Computed values

When Sn3HfO8 (C222, #21) is calculated with vdW-DF2, the unit cell volume (Z = 2) is 369.5 Å³ and the volume per atom is 15.39 Å³.
When Cs3RbAu2AsP (Pm) is calculated with PET-MAD-S 1.6 (machine-learned potential), the volume of the unit cell is 281.6 Å³ and the number of formula units Z is 1.
We ran PET-OMat-S (machine-learned potential) on Y2AgSe (Cmcm, #63) and found that its volume of the unit cell (16 atoms) is 395.3 Å³.
When YAuO2 (R-3m, #166) is calculated with DFT-r2SCAN, the unit cell volume (hexagonal axes, Z = 3) is 198.0 Å³.
When L12 AgCu3 (Pm-3m) is calculated with EAM (force field), the unit cell volume (Z = 1) is 54.16 Å³.
We ran DFT-r2SCAN on NdVO4 (I41/amd) and found that its unit cell volume is 349.0 Å³ and its number of formula units Z is 4.
When Au2Bi (Fd-3m, #227) is calculated with MACE-MPA-0 (machine-learned potential), the cell volume V (24 atoms) is 534.8 Å³.
We ran PBEsol+D4 on CsCl2 (I4/mmm, #139) and found that its volume of the unit cell is 433.0 Å³ and its number of atoms in the cell is 12.
When Cs2Na3LiAsP (Pm, #6) is calculated with SG4, the unit-cell volume is 244.9 Å³, the number of formula units Z is 1 and the volume per atom is 30.61 Å³.
We ran DFT-r2SCAN on Rb3HfSbO6 (R-3c, #167) and found that its volume of the unit cell (hexagonal axes) is 1176 Å³ and its number of atoms in the cell is 66.
When AlB5N3P3 (Amm2, #38) is calculated with r2SCAN+rVV10, the cell volume (Z = 2) is 298.8 Å³ and the volume per atom is 12.45 Å³.
We ran DFT-PBEsol on VCr5W2 (C2, #5) (remark: doubtful: it relaxed to a cell whose proportions differ from the given one's by over 8%) and found that its volume of the unit cell is 201.1 Å³ and its number of formula units Z is 2.